1. monoclinic V2S3 (vanadium(III) sulfide) (C2/c, #15): HSE06 calculated energy gap for one spin direction 1.52 eV
2. SbSe2 (C2/m): r2SCAN+rVV10 calculated E_g (monolayer) 1.34 eV, calculated minimum direct band gap of the monolayer 1.83 eV, calculated monolayer bandgap with SOC 1.28 eV
3. Ca2Au3Bi (P6/mmm): r2SCAN Re ε_r at 633 nm wavelength -3.4, imaginary part of the dielectric function at 633 nm 12
4. Sr2CeIrO6 (P21/c), (010) surface, 5.8 Å film: PBEsol total magnetic moment per atom 0.10 μ_B/atom
5. tetragonal AlGe2NiSr (I4mm, #107): MACE-MPA-0 (machine-learned potential) lowest Γ-point phonon frequency excluding acoustic modes (imaginary reported as negative) 96.73 cm-1
6. orthorhombic AuCu8Zn4 (Pmm2, #25): r2SCAN worst-axis resistivity scaling figure of merit ρ_0 × λ 13.0 ×10⁻¹⁶ Ω m²
7. rhombohedral Co2PtSc4Zn (R-3m, #166): r2SCAN nearest-neighbour bond length d(Sc–Co) 2.79 Å, nearest-neighbour bond length d(Sc–Pt) 2.79 Å, nearest-neighbour bond length d(Sc–Zn) 2.80 Å
8. orthorhombic CuNiZr (Cmcm, #63), neutral V_Ni center, nickel chemical potential at its upper limit: r2SCAN formation energy before relaxation 1.88 eV, change in total magnetization 0.0 μ_B
9. triclinic C6H20N2O9Pt (P-1, #2): HSE06 calculated direct gap E_g^dir 4.67 eV, calculated energy gap including spin-orbit interaction 4.71 eV, calculated SOC-corrected minimum direct gap 4.71 eV
10. tetragonal CuGaSiTe4 (I-4, #82): r2SCAN+rVV10 calculated energy gap 1.10 eV
11. MgNi9In2 (R-3m): r2SCAN total magnetic moment per atom 0.32 μ_B/atom
12. Mo2Ta2S5Te3 (P3m1): LDA (remark: doubtful) density of states within about 0.4 eV of the Fermi energy 0.450 states/eV per atom
13. In2PbCl6 (R3): r2SCAN+rVV10 reciprocal of the direction-averaged inverse hole effective mass 2.273 m₀
14. Na3USn2S6 (C2/m): r2SCAN E_hull 26 meV/atom, cohesive energy 3.96 eV/atom, D_calc 4.31 g/cm³, formation enthalpy with spin-orbit coupling -1.217 eV/atom
15. monoclinic CuGaO6Si2 (C2/c, #15): r2SCAN ΔE_f -2.31 eV/atom
16. orthorhombic Al4IrLa2Rh (Amm2, #38): r2SCAN ΔE_f -0.85 eV/atom